| Formula | Symmetry | Theory | Result |
|---|---|---|---|
| LaSeO₃H | P2₁/m | SevenNet-l3i5+D3(BJ) (machine-learned potential) | unit cell volume (12 atoms) 226.0 Å³ |
| C15 TaCo₂ | Fd-3m | vdW-DF3-opt2 | unit cell volume (Z = 8) 297.6 Å³ |
| CoRh₃Si₈ (cobalt rhodium silicide) | P422 | DFT-HSE06 | unit cell volume (12 atoms) 159.9 Å³ |
| alpha-Sn | Fd-3m | DFT-PBE | unit cell volume (8 atoms) 298.0 Å³; volume per atom 37.25 Å³ |